Computed values

formula	space group	method	remark	result
Ge1 Mg2 O4	Fddd, #70	r2SCAN	has imaginary modes	frequency of the most unstable phonon mode -52 cm-1; highest phonon frequency ω_max 842 cm-1; zone-center wavenumber νLO of the highest longitudinal mode 834 cm-1
Si1 Te8 V4	F4̄3m, #216	r2SCAN+rVV10	has imaginary modes	frequency of the most unstable phonon mode -158 cm-1; highest phonon frequency ω_max 303 cm-1
La2GeMoO8	I-4	r2SCAN	has imaginary modes	frequency of the most unstable phonon mode -37 cm-1; highest phonon frequency ω_max 901 cm-1
Gd1 O3 Y1	Pnma, #62	r2SCAN	has imaginary modes	frequency of the most unstable phonon mode -54 cm-1; highest phonon frequency ω_max 637 cm-1; zone-center wavenumber νLO of the highest longitudinal mode 632 cm-1
Bi2 F8 Zn1	C2/m, #12	r2SCAN	has imaginary modes	frequency of the most unstable phonon mode -47 cm-1; highest phonon frequency ω_max 576 cm-1; zone-center wavenumber νLO of the highest longitudinal mode 576 cm-1
Ca6 O8 V1	I4/mmm, #139	r2SCAN+U	has imaginary modes	frequency of the most unstable phonon mode -414 cm-1; highest phonon frequency ω_max 602 cm-1; zone-center wavenumber νLO of the highest longitudinal mode 602 cm-1